DFT results

Crystal & Space group & Functional & Remark & Result \\
\hline
Sc$_{4}$Al$_{3}$Ru & Im-3m & PET-OMat-S (machine-learned potential) & - & volume of the conventional unit cell 295.3 Å³; number of formula units Z 2 \\
In$_{4}$AlP$_{2}$As$_{3}$ & C2 & DFT (PBEsol) & - & volume of the unit cell 515.1 Å³; number of formula units Z 2 \\
Zn5IrPd10 & Immm & DFT (r2SCAN) & - & unit cell volume 462.6 Å³; number of formula units Z 2; volume per atom 14.45 Å³ \\
Cu$_{6}$Sn & R-3 & DFT (r2SCAN) & - & conventional cell volume (hexagonal axes, 21 atoms) 270.9 Å³ \\
AgNiO2 & Pmmn & DFT (r2SCAN) & - & volume of the unit cell 86.80 Å³; number of formula units Z 2 \\
Fe$_{2}$CoPd & P-6m2 & SevenNet-0 (machine-learned potential) & - & conventional cell volume 53.40 Å³; number of atoms in the cell 4 \\
Rb$_{2}$BaPa$_{2}$O$_{7}$ & I4/mmm & DFT (r2SCAN) & - & cell volume 449.8 Å³; number of formula units Z 2; volume per atom 18.74 Å³ \\
Ta2TiSi6 & C222 & PET-OMat-S (machine-learned potential) & - & unit cell volume 261.6 Å³; number of atoms in the cell 18 \\
NiScRhO$_{5}$ & Cc & hybrid DFT (HSE06) & - & volume of the conventional unit cell 349.8 Å³; number of atoms in the cell 32 \\
SnGeSi6 & P1 & GFN1-xTB (tight binding) & - & cell volume 186.0 Å³; number of formula units Z 1 \\
wurtzite AlAs & P63mc & PET-OMAD-S (machine-learned potential) & - & unit cell volume 91.55 Å³; number of atoms in the cell 4; volume per atom 22.89 Å³ \\
Sc2SnF8 & Immm & r²SCAN+rVV10 & - & unit cell volume (44 atoms) 672.3 Å³ \\
vacancy-ordered double perovskite cesium chlorostannate & Fm-3m & PW91 & - & conventional cell volume 1226 Å³; number of atoms in the cell 36 \\
W$_{4}$Si$_{3}$O$_{16}$ & P-4 & r²SCAN+U & - & unit cell volume (23 atoms) 499.8 Å³ \\
AlOs(CN)$_{5}$ & Imm2 & r²SCAN+rVV10 & - & cell volume (Z = 2) 456.0 Å³; volume per atom 19.00 Å³ \\
Cu2InSeS2 & Cc & DFT (r2SCAN) & - & unit cell volume (Z = 4) 499.9 Å³ \\
ZrTi2SnS8 & C2/m & DFT (r2SCAN) & - & unit cell volume (24 atoms) 525.9 Å³ \\
V2AlC MAX phase & P63/mmc & PET-MAD-S 1.6 (machine-learned potential) & - & unit cell volume (Z = 2) 94.68 Å³ \\
Ta$_{2}$Pt$_{3}$S$_{2}$Se$_{8}$ & C2/m & rev-vdW-DF2 & - & conventional cell volume (Z = 2) 634.6 Å³ \\
Ru$_{3}$PtNi$_{2}$ & P3m1 & hybrid DFT (HSE06) & doubtful: the cell isn't fully relaxed & volume of the unit cell 79.75 Å³; number of atoms in the cell 6; volume per atom 13.29 Å³ \\
La$_{2}$Zn$_{3}$Cd$_{5}$ & C2 & MACE-MPA-0 (machine-learned potential) & - & unit cell volume 481.0 Å³; number of formula units Z 2; volume per atom 24.05 Å³ \\
W$_{8}$MnAl & P4/m & DFT (r2SCAN) & - & volume of the conventional unit cell 155.9 Å³; number of formula units Z 1 \\
LaCuTe$_{2}$ & Pmma & MS0 & - & volume of the conventional unit cell 264.8 Å³; number of atoms in the cell 8 \\
Hg$_{2}$Zn$_{2}$(SO$_{4}$)$_{3}$ & C2/c & r²SCAN+rVV10 & - & cell volume (76 atoms) 1075 Å³; volume per atom 14.14 Å³ \\
Zr2TlC & P63/mmc & DFT (r2SCAN) & - & unit cell volume (8 atoms) 148.4 Å³ \\
Bi2Se5 & Pmmn & r²SCAN+D4 & - & volume of the unit cell (14 atoms) 455.0 Å³ \\
TaNiGa & Pnma & DFT (r2SCAN) & - & cell volume (12 atoms) 168.5 Å³ \\
Ag$_{3}$AuO$_{2}$ & R-3m & r²SCAN+rVV10 & - & conventional cell volume (hexagonal axes) 530.6 Å³; number of formula units Z 3 \\
LaAgO & P4/nmm & DFT (r2SCAN) & - & cell volume 128.0 Å³; number of atoms in the cell 6 \\
TlGaSnSe3 & Cmcm & r²SCAN+rVV10 & - & unit cell volume 669.6 Å³; number of atoms in the cell 24; volume per atom 27.90 Å³ \\
B2 YCu & - & DFT (PBEsol) & - & unit cell volume (Z = 1) 40.13 Å³ \\
KTlAl$_{2}$Br$_{8}$ & R-3 & r²SCAN+rVV10 & - & volume of the conventional unit cell (hexagonal axes) 1193 Å³; number of formula units Z 3; volume per atom 33.15 Å³ \\